Formula, Space group, Case, Theory, Result
Co2(PO4)(OH), Cc, -, r2SCAN+U, maximum altermagnetic splitting ΔE_max 0.20 eV; mean altermagnetic band splitting 0.048 eV; energy gain of the most stable altermagnetic configuration over the lowest non-altermagnetic one 5.3 meV per magnetic atom
Cl₂CsGaO, "Pbcm, orthorhombic", temperature: 300, "Boltzmann equation in PET-MAD, on a structure that the potential relaxed and DFT didn't", "mean LTC at 300 K (phonon Boltzmann equation, machine-learned force field) 0.78 W/mK; lattice contribution to the thermal conductivity at 300 K, maximum over all directions (Boltzmann transport, machine-learnt potential) 1.45 W/mK; κ_L along the lowest-κ direction at 300 K (MLIP, BTE) 0.44 W/mK; ratio of maximum to minimum directional lattice thermal conductivity at 300 K from the Boltzmann transport equation with a machine learning interatomic potential 3.34; isotopically pure mean κ_L at 300 K (MLIP, BTE) 0.79 W/mK; average phonon linewidth-to-frequency ratio at 300 K from the Boltzmann transport equation with a machine-learned interatomic potential 4.9 %"
Ga₄GeSiTe₂, "P4̄2c, tetragonal", -, r2SCAN, density ρ 5.04 g cm⁻³; formation energy with respect to competing phases 19 meV atom⁻¹; cohesive energy (E_coh) 3.27 eV atom⁻¹
Ta3W2Ir, P-3m1, -, "phonons alone in PBEsol, at 300 K", 300 K mean free path of conduction electrons 14.4 nm